## monoclinic hafnia [P21/c], Mg(Hf)-In(Hf) pair
HSE results
association energy (isolated defects minus complex) for (In(Hf)–Mg(Hf))^-1 from In(Hf)^-1 + Mg(Hf)^0: 0.52 eV
association energy (isolated defects minus complex) for (In(Hf)–Mg(Hf))^-3 from In(Hf)^-1 + Mg(Hf)^-2: -0.33 eV